When V2CuBaNa2O8 (C2/c) is calculated with DFT (r2SCAN), the magnetic moment is 0.00 μB/formula unit.
When In3Pt4Pd2Y3 (C2/m) is calculated with DFT (PBEsol), the net magnetic moment is 0.00 μB/formula unit.
We ran r²SCAN+rVV10 on Ga3Cd2Sr3KGe18 (R3) and found that its net magnetic moment per formula unit is 0.00 μB.
We ran r²SCAN+U on TaInMn2O6 (R3) and found that its magnetic moment per formula unit is 0.00 μB.
We ran DFT (r2SCAN) on YScAl2C2O2 (R-3m) and found that its total spin moment is 0.00 μB per formula unit.
When Au5MgGd (I-4m2) is calculated with DFT (r2SCAN), the magnetic moment is 7.30 μB per formula unit.
When SnZn14Cd7Mg13Se35 (P1) is calculated with hybrid DFT (HSE06), the total magnetic moment per formula unit is 0.00 μB.
We ran r²SCAN+SOC on InFe7N2 (P4/mmm) (remark: another spin order may be lower) and found that its net moment per formula unit is 16.86 μB.
We ran DFT-LDA on NiPtFe2 (I4/mmm) and found that its total spin moment per formula unit is 6.35 μB.
When ZrBi8Y7Ca8Se32 (C2/m) is calculated with DFT (r2SCAN), the total spin moment is 0.00 μB/formula unit.
We ran DFT (r2SCAN) on Ga4SrLi (P-6m2) and found that its magnetic moment is 0.00 μB/formula unit.
When FeCo7 (P4/mmm) is calculated with DFT (r2SCAN), the magnetic moment is 15.54 μB per formula unit.
When PaCoRbS3 (Cmcm) is calculated with DFT (r2SCAN), the total magnetic moment is 1.00 μB per formula unit.
We ran DFT (r2SCAN) on FeCeGe3 (I4mm) and found that its net moment is 0.11 μB per formula unit.
When Ni6Rh3Co5Pt2 (C2) is calculated with DFT (r2SCAN) (remark: another spin order may be lower), the net moment is 18.08 μB per formula unit.
When UPTe (I4/mmm) is calculated with DFT (PBEsol) (remark: other calculations of this phase find no net moment), the magnetic moment per formula unit is 1.49 μB.